Calculated properties

Rb2CO3 [P21/c] was studied in GGA-PBEsol, where its cell volume equals 432.0 Å³ and its number of atoms in the cell equals 24.

Within r2SCAN-L, the tantalum vanadium nitride TaVN [P31m] is found to have a conventional cell volume (9 atoms) of 108.0 Å³.

the samarium cobalt germanide SmCoGe2 [Cmcm] was studied in r2SCAN meta-GGA, where its volume of the conventional unit cell equals 288.6 Å³ and its number of atoms in the cell equals 16.

KSc2FeO6 [R-3] was studied in r2SCAN meta-GGA, where its unit-cell volume (hexagonal axes, 30 atoms) equals 384.3 Å³ and its volume per atom equals 12.81 Å³.

RbIn2Br6 [P-4] was studied in r2SCAN+rVV10, where its volume of the conventional unit cell equals 659.3 Å³ and its number of atoms in the cell equals 18.

InAlO3 [Pm-3m] was studied in GGA-PBE, where its unit cell volume equals 51.43 Å³, its number of formula units Z equals 1 and its volume per atom equals 10.29 Å³.

Within r2SCAN+U, Cs7Co2O6(O2)2 [Fmmm] is found to have a volume of the conventional unit cell (76 atoms) of 1772 Å³.

the sodium aluminum selenide NaAlSe2 [I-42d] was studied in r2SCAN meta-GGA, where its unit cell volume equals 418.6 Å³ and its number of formula units Z equals 4.

Lu2Ru3Pt intermetallic [R-3m] was studied in HSE06 hybrid DFT, where its unit-cell volume (hexagonal axes, 18 atoms) equals 310.3 Å³ and its volume per atom equals 17.24 Å³.

the uranium ruthenium silicide URu2Si2 [I4/mmm] was studied in rev-vdW-DF2, where its volume of the conventional unit cell equals 162.8 Å³ and its number of formula units Z equals 2.

Within GGA-PBEsol, Nb2Al intermetallic [I4/mcm] is found to have a cell volume (Z = 4) of 204.2 Å³ and a volume per atom of 17.02 Å³.

Within EAM (force field), WAg intermetallic [Pmma] is found to have a volume of the conventional unit cell of 69.76 Å³ and a number of formula units Z of 2.

the magnesium cadmium copper phosphide MgCdCu4P4 [C2/m] was studied in r2SCAN meta-GGA, where its cell volume V equals 320.9 Å³ and its number of atoms in the cell equals 20.

the lithium plutonium iodide LiPuI4 [P2/m] was studied in r2SCAN+rVV10, where its volume of the unit cell equals 228.1 Å³ and its number of formula units Z equals 1.

YPd2Sb [Fm-3m] was studied in MACE-MPA-0 (machine-learned potential), where its volume of the unit cell equals 315.3 Å³ and its number of atoms in the cell equals 16.

the bismuth scandium aluminum oxide BiSc2AlO6 [R3] was studied in PET-OMat-S (machine-learned potential), where its volume of the conventional unit cell (hexagonal axes, 30 atoms) equals 366.6 Å³.

Within r2SCAN+rVV10, CsH2Sb [Amm2] is found to have a unit cell volume (8 atoms) of 213.0 Å³.

Within r2SCAN+rVV10, the magnesium indium sulfide MgIn2S4 [I-42m] is found to have a unit cell volume of 347.9 Å³, a number of atoms in the cell of 14 and a volume per atom of 24.85 Å³.

Within r2SCAN meta-GGA, the barium lutetium vanadium oxide Ba2LuVO6 [Fm-3m] is found to have a unit cell volume (40 atoms) of 550.3 Å³.

Within r2SCAN meta-GGA, Nb2Ru3Ge2 [R3m] is found to have a unit-cell volume (hexagonal axes, 21 atoms) of 332.8 Å³.

Within r2SCAN meta-GGA, the silver oxide AgO [P42/mmc] is found to have a volume of the unit cell of 58.08 Å³ and a number of formula units Z of 2.

Within r2SCAN meta-GGA, the zirconium zinc nitride Zr2ZnN [Cmcm] is found to have a unit-cell volume of 249.6 Å³, a number of atoms in the cell of 16 and a volume per atom of 15.60 Å³.

Within r2SCAN meta-GGA, NaSrGaO3 [Pna21] is found to have a conventional cell volume (24 atoms) of 360.5 Å³.

Within vdW-DF-cx, Ru2Ir intermetallic [P63/mmc] is found to have a cell volume (Z = 2) of 82.01 Å³.

Within GGA-PBEsol, the magnesium palladium phosphide MgPd3P [P21/m] is found to have a unit cell volume (10 atoms) of 153.5 Å³ and a volume per atom of 15.35 Å³.

GeSi3VW [Amm2] was studied in GGA-PBE, where its unit-cell volume (12 atoms) equals 164.8 Å³.

the tin oxide SnO2 [C2221] was studied in PET-OMAD-S (machine-learned potential), where its unit cell volume equals 535.1 Å³ and its number of formula units Z equals 8.

Within MACE-MPA-0 (machine-learned potential), InGa2BSb4 [P3m1] is found to have a unit cell volume (Z = 1) of 226.6 Å³ and a volume per atom of 28.33 Å³.

Within CHGNet 0.3.0 (machine-learned potential), the aluminum indium bismuth selenide AlInBi4Se8 [P2/m] is found to have a volume of the conventional unit cell of 380.5 Å³, a number of formula units Z of 1 and a volume per atom of 27.18 Å³.

Within MACE-MPA-0 (machine-learned potential), Na3BiSe4 [I-42m] is found to have a cell volume of 543.8 Å³ and a number of atoms in the cell of 16.

CaY3 intermetallic [P4/mmm] was studied in SCAN, where its cell volume V equals 140.9 Å³ and its number of atoms in the cell equals 4.

Within TM, the strontium magnesium cadmium silicide SrMgCdSi2 [P42/mmc] is found to have a unit cell volume (10 atoms) of 217.6 Å³.